{"compound": "tetragonal TaMn₂Pt₉", "space_group": "P4/mmm", "method": "r2SCAN meta-GGA", "energy above hull [meV/atom]": 16, "cohesive energy [eV/atom]": 6.08, "states at Fermi level [per eV per atom]": 0.71, "unenhanced Sommerfeld coefficient [mJ/(mol K²)]": 20.0, "density [g/cm³]": 18.61, "formation energy with spin-orbit coupling [eV/atom]": -0.597}
{"compound": "non-crystalline Ta₂O₅-Ga₂O₃-ZnO (36.1 mol% ZnO and 21.3 mol% Ga₂O₃, balance Ta₂O₅)", "method": "r2SCAN+rVV10", "remark": "a learned potential made the glass", "vibrational entropy at 300 K [k_B per atom]": 2.49, "zero-point energy [meV/atom]": 69.5}
{"compound": "rhombohedral Pd₄Ga₃Si", "space_group": "R3", "method": "r2SCAN meta-GGA", "energy above hull [meV/atom]": 9, "cohesive energy [eV/atom]": 4.31, "states at Fermi level [per eV per atom]": 0.19, "unenhanced Sommerfeld coefficient [mJ/(mol K²)]": 3.60, "density [g/cm³]": 9.46}
{"compound": "TiSnSe4", "space_group": "P2/m", "method": "r2SCAN+rVV10", "energy above hull [meV/atom]": 69, "cohesive energy [eV/atom]": 4.00, "states at Fermi level [per eV per atom]": 0.27, "unenhanced Sommerfeld coefficient [mJ/(mol K²)]": 3.84, "density [g/cm³]": 5.41, "formation energy with spin-orbit coupling [eV/atom]": -0.803}
{"compound": "orthorhombic V₆WGe", "space_group": "Amm2", "method": "r2SCAN meta-GGA", "energy above hull [meV/atom]": 50, "cohesive energy [eV/atom]": 5.15, "states at Fermi level [per eV per atom]": 0.97, "unenhanced Sommerfeld coefficient [mJ/(mol K²)]": 18.32, "density [g/cm³]": 8.57, "formation energy with spin-orbit coupling [eV/atom]": -0.167}
{"compound": "a-Co₆₁B₃₄W₅", "method": "r2SCAN meta-GGA", "remark": "a learned potential made the glass", "vibrational entropy at 300 K [k_B per atom]": 2.67, "zero-point energy [meV/atom]": 57.9}
{"compound": "W2BeB", "space_group": "Amm2", "method": "r2SCAN meta-GGA", "energy above hull [meV/atom]": 0.0, "cohesive energy [eV/atom]": 6.86, "states at Fermi level [per eV per atom]": 0.37, "unenhanced Sommerfeld coefficient [mJ/(mol K²)]": 3.48, "density [g/cm³]": 14.9, "formation energy with spin-orbit coupling [eV/atom]": -0.362}
{"compound": "monoclinic Y₂CoS", "space_group": "P2₁/m", "method": "PBEsol+DMFT", "electronic heat capacity coefficient γ [mJ/(mol K²)]": 9.292}
{"compound": "La4RuGe", "space_group": "C2/c", "method": "r2SCAN meta-GGA", "energy above hull [meV/atom]": 73, "cohesive energy [eV/atom]": 4.82, "states at Fermi level [per eV per atom]": 0.70, "unenhanced Sommerfeld coefficient [mJ/(mol K²)]": 9.96, "density [g/cm³]": 6.79}
{"compound": "Zr2Co5B4", "space_group": "Fmmm", "method": "r2SCAN meta-GGA", "energy above hull [meV/atom]": 105, "cohesive energy [eV/atom]": 5.91, "states at Fermi level [per eV per atom]": 0.42, "unenhanced Sommerfeld coefficient [mJ/(mol K²)]": 10.8, "density [g/cm³]": 7.55}
{"compound": "hexagonal Dy₃WO₆(BO₃)", "space_group": "P6₃", "method": "r2SCAN meta-GGA", "vibrational entropy (50 K) [J/(mol K)]": 21, "vibrational entropy (100 K) [J/(mol K)]": 74, "vibrational entropy (200 K) [J/(mol K)]": 182, "vibrational entropy (298 K) [J/(mol K)]": 272, "vibrational entropy (600 K) [J/(mol K)]": 472, "vibrational entropy (1000 K) [J/(mol K)]": 638}
{"compound": "tetragonal Y₃NiAg₂", "space_group": "P4/mmm", "method": "PBEsol+DMFT", "electronic heat capacity coefficient γ [mJ/(mol K²)]": 11.940}